r2SCAN meta-GGA gives tetragonal CdGeN2 in I-42d (species: H2O, start: crystal) a −ΔE_rxn for H2O uptake of 1.06 eV per molecule and a H2O uptake by weight in the first reaction step of 16.9 %.